{"compound": "RbNp2Br11", "space_group": "Ibam", "method": "r²SCAN+U", "magnetic moment [μB per formula unit]": 0.00}